Calculated properties

We ran r2SCAN with HSE06 band edges on Ti2Ga on 3C-SiC (001) (remark: this method failed its lab check) and found that its electron barrier is -0.14 eV and its hole barrier is 2.36 eV.